r2SCAN+rVV10 run on ZrCoGe2 (zirconium cobalt germanide) [P4/nmm] finished: net magnetic moment = 0.00 μB/formula unit
WC run on PdRuCo4Pt2 intermetallic [P2/m] (remark: another spin order may be lower) finished: net magnetic moment = 8.09 μB/formula unit
LDA (VWN) run on Fe7CoNi6 intermetallic [P4/mmm] (remark: another spin order may be lower) finished: net magnetic moment = 21.43 μB/formula unit
PBEsol run on FeW7Ni2 intermetallic [Amm2] (remark: another spin order may be lower) finished: net magnetic moment = 1.96 μB/formula unit
r2SCAN run on NiAs-type PtBi [P63/mmc] finished: net magnetic moment = 0.00 μB/formula unit
r2SCAN+rVV10 run on lithium fluoride finished: net magnetic moment = 0.00 μB/formula unit
PBE0 run on rutile-type manganese difluoride finished: net magnetic moment = 0.00 μB/formula unit
r2SCAN run on Fe2RhPt intermetallic [I4/mmm] finished: net magnetic moment = 0.00 μB/formula unit
MN15-L run on La2NiO4 [I4/mmm] finished: net magnetic moment = 0.00 μB/formula unit
HSE06 run on CoPt7Ge2 (cobalt platinum germanide) [Cm] (remark: another spin order may be lower) finished: net magnetic moment = 2.79 μB/formula unit
WC run on MoGa3 intermetallic [Pm-3m] (remark: another spin order may be lower) finished: net magnetic moment = 1.06 μB/formula unit
r2SCAN run on Ca3Mn2NiSi3 [P4/nmm] finished: net magnetic moment = 0.00 μB/formula unit